Simulation summary

According to r2SCAN+rVV10, NH4TlBr3 (P1) has a unit cell volume of 356.2 Å³ and a number of formula units Z of 2.
According to r2SCAN+rVV10, MgWSe4 (C2/c) has a conventional cell volume (24 atoms) of 596.5 Å³ and a volume per atom of 24.85 Å³.